Computed values

Calculations on Pt4Co3Fe3 in No. 156 with PBEsol+DMFT yield a maximum long-time d-shell magnetic moment in the paramagnetic phase of 2.445 μB and a largest instantaneous d-shell magnetic moment of 2.755 μB.

With DFT (r2SCAN), we obtain for TbNaP2S6 in No. 2 (remark: 4f moments left out) a total magnetic moment per atom of 0.00 μB per atom.